DFT results

BaAl<sub>2</sub>SiSe<sub>6</sub> (space group P1) ((010) biaxial strain, ε = +1.2%) was studied in PBEsol, where its wavenumber of the lowest-lying optical phonon at the Brillouin zone centre (negative if imaginary) equals 45.20 cm^-1.
Within PBEsol, BeMn<sub>3</sub>O<sub>6</sub> (space group R3) is found to have a wavenumber of the lowest-lying optical phonon at the Brillouin zone centre (negative if imaginary) of 249.1 cm^-1.
Mn<sub>2</sub>C (space group I4/mcm) was studied in PET-OMat-S (machine-learned potential), where its wavenumber of the lowest-lying optical phonon at the Brillouin zone centre (negative if imaginary) equals 42.77 cm^-1.
WSnS<sub>2</sub>Se<sub>2</sub> (space group P-6m2) was studied in BEEF-vdW (remark: doubtful: it relaxed to a cell whose proportions differ from the given one's by over 8%), where its wavenumber of the lowest-lying optical phonon at the Brillouin zone centre (negative if imaginary) equals 10.06 cm^-1.